First-principles data

## BaBeGeO₄ in Cm
MACE-MPA-0 (machine-learned potential) results
lowest q = 0 optical phonon frequency ν_opt (minus sign if imaginary): -29.40 cm-1